Computed values

Task: estimate the r2SCAN+rVV10 result for La₂(CN₂)NCl [No. 65].
Answer: net moment 0.00 μB/formula unit

Q: What does r2SCAN meta-GGA give for AuRuO₂ [No. 12]?
A: The net moment is 0.00 μB/formula unit.

Task: estimate the RPBE result for lithium iron nitride [No. 72] (remark: other calculations of this phase find no net moment).
Answer: net moment 1.00 μB/formula unit

Task: estimate the r2SCAN+U result for Ho₈Cr₇MoO₃₂ [No. 23] (remark: 4f moments left out).
Answer: net moment 8.00 μB/formula unit

Q: What does r2SCAN+U give for ZnNi₂O₃(O₂) [No. 12]?
A: The net moment is 0.00 μB/formula unit.

Task: estimate the PBE+U result for MnNi₂O₄ [No. 227] (remark: another spin order may be lower).
Answer: net moment 7.0 μB/formula unit

Q: What does r2SCAN meta-GGA give for Na2LiAl2(PO4)3 [I41/acd]?
A: The net moment is 0.00 μB/formula unit.

Q: What does r2SCAN+U give for Ag3NiCl6 [R-3]?
A: The net moment is 1.0 μB/formula unit.